First-principles data

Crystal & Space group & Functional & Result \\
\hline
Cu16NiGa15Se24S8 & P1, triclinic & r²SCAN & crystal density 5.32 g/cm³; energy above the lowest-energy combination of other phases 6 meV/atom; cohesion energy 3.61 eV atom⁻¹; D(EF) 0.00 per eV per atom \\
Rb3Zn2F8 & R-3m, rhombohedral & r²SCAN & ΔEf -2.54 eV atom⁻¹ \\